Computed values

Compound; Symmetry; Theory; Remark; Result
tetragonal Sc₅Ge₂As; I4/mcm; r²SCAN; -; "Ge magnetic moment -0.03 Bohr magnetons; As magnetic moment -0.05 Bohr magnetons"
rhombohedral Sc₄PtCu₂Al; R3̄m; LDA; doubtful: it includes the strain energy of another functional's geometry; E_f -0.58 eV per atom